Mg2Pd4InSb (R-3m) was studied in r2SCAN, where its electric field gradient (EFG) Vzz at magnesium nuclei equals -0.07 ×10²¹ V/m², its Mg-site field-gradient asymmetry parameter equals 0.00, its absolute value of eQV_zz/h at the magnesium nucleus equals 0.322 MHz, its highest pure quadrupole resonance frequency of magnesium equals 0.097 MHz, its electric field gradient (EFG) Vzz at indium nuclei equals 0.65 ×10²¹ V/m² and its In-site field-gradient asymmetry parameter equals 0.00.
Within r2SCAN+rVV10, Y2LiKCl8 (P2/m, monoclinic) is found to have an electric field gradient (EFG) Vzz at potassium nuclei of -1.58 ×10²¹ V/m², a K-site field-gradient asymmetry parameter of 0.78, an absolute value of eQV_zz/h at the potassium nucleus of 2.31 MHz, a highest pure quadrupole resonance frequency of potassium of 1.27 MHz, an electric field gradient (EFG) Vzz at lithium nuclei of 0.112 ×10²¹ V/m² and a Li-site field-gradient asymmetry parameter of 0.51.
HgZnS2 (Pmc21) was studied in r2SCAN, where its electric field gradient (EFG) Vzz at zinc nuclei equals 1.07 ×10²¹ V/m², its Zn-site field-gradient asymmetry parameter equals 0.44, its absolute value of eQV_zz/h at the zinc nucleus equals 3.17 MHz and its highest pure quadrupole resonance frequency of zinc equals 0.919 MHz.
Within r2SCAN, Au3Rh2La2 (C2/m, monoclinic) is found to have an electric field gradient (EFG) Vzz at lanthanum nuclei of 6.38 ×10²¹ V/m², an absolute value of eQV_zz/h at the lanthanum nucleus of 31.8 MHz, a highest pure quadrupole resonance frequency of lanthanum of 6.80 MHz, an electric field gradient (EFG) Vzz at rhodium nuclei of -14.4 ×10²¹ V/m² and a Rh-site field-gradient asymmetry parameter of 0.89.
AgCoNa2H6 (P-3m1, trigonal) was studied in r2SCAN, where its electric field gradient (EFG) Vzz at sodium nuclei equals 1.24 ×10²¹ V/m², its Na-site field-gradient asymmetry parameter equals 0.00, its absolute value of eQV_zz/h at the sodium nucleus equals 3.11 MHz, its highest pure quadrupole resonance frequency of sodium equals 1.56 MHz, its electric field gradient (EFG) Vzz at cobalt nuclei equals 2.74 ×10²¹ V/m² and its Co-site field-gradient asymmetry parameter equals 0.00.
SrCu2GeSe4 (I222) was studied in r2SCAN, where its electric field gradient (EFG) Vzz at strontium nuclei equals 1.87 ×10²¹ V/m², its Sr-site field-gradient asymmetry parameter equals 0.78, its absolute value of eQV_zz/h at the strontium nucleus equals 13.8 MHz, its highest pure quadrupole resonance frequency of strontium equals 2.19 MHz, its electric field gradient (EFG) Vzz at copper nuclei equals -7.64 ×10²¹ V/m² and its Cu-site field-gradient asymmetry parameter equals 0.17.
Within r2SCAN, KAm2F8 (C2/m) is found to have an electric field gradient (EFG) Vzz at potassium nuclei of -0.63 ×10²¹ V/m², a K-site field-gradient asymmetry parameter of 0.50, an absolute value of eQV_zz/h at the potassium nucleus of 0.913 MHz and a highest pure quadrupole resonance frequency of potassium of 0.475 MHz.
Within r2SCAN, Sn7Pd2Ba3 (Cmmm, orthorhombic) is found to have an electric field gradient (EFG) Vzz at palladium nuclei of -2.46 ×10²¹ V/m², a Pd-site field-gradient asymmetry parameter of 0.14, an absolute value of eQV_zz/h at the palladium nucleus of 39.2 MHz and a highest pure quadrupole resonance frequency of palladium of 11.7 MHz.